- orthorhombic TaW (No. 65): r2SCAN cell volume V (Z = 2) 67.12 Å³, volume per atom 16.78 Å³
- cubic Co7Ag (No. 225): r2SCAN cell volume V 373.4 Å³, number of formula units Z 4, volume per atom 11.67 Å³
- monoclinic TlFeS2 (No. 12): r2SCAN+rVV10 (remark: not the ground state; doubtful) cell volume V (16 atoms) 340.0 Å³
- rhombohedral SrTi2B2O7 (No. 155): r2SCAN cell volume V (hexagonal axes, 36 atoms) 570.5 Å³
- tetragonal W2RuPt (No. 139): PET-OMat-S (machine-learned potential) cell volume V 121.7 Å³, number of formula units Z 2
- monoclinic ZrSi2N4 (No. 6): PBE cell volume V 174.1 Å³, number of formula units Z 2
- cubic In4Bi3Sb (No. 215): LDA cell volume V (8 atoms) 287.0 Å³
- trigonal CsIn5Bi2 (No. 156): PET-MAD-S 1.6 (machine-learned potential) cell volume V 293.3 Å³, number of formula units Z 1
- Ba2IrAgZn6 (Fm-3m): r2SCAN cell volume V (40 atoms) 950.8 Å³
- hexagonal TaSiC2 (No. 186): MACE-MPA-0 (machine-learned potential) cell volume V 99.79 Å³, number of formula units Z 2
- orthorhombic SrFe2O4 (No. 40): r2SCAN cell volume V 420.8 Å³, number of atoms in the cell 28, volume per atom 15.03 Å³
- monoclinic Ba16Mn7CrO32 (No. 12): r2SCAN+U cell volume V (112 atoms) 1655 Å³
- tetragonal Sr4Hf3ZrO12 (No. 83): PBEsol cell volume V (20 atoms) 270.3 Å³
- hexagonal Mn2NiCuAs2 (No. 189): r2SCAN cell volume V 258.7 Å³, number of formula units Z 3
- cubic GeTe (No. 225): r2SCAN cell volume V 213.2 Å³, number of atoms in the cell 8
- orthorhombic K2CaCdBiSb (No. 24): HSE06 cell volume V (24 atoms) 862.2 Å³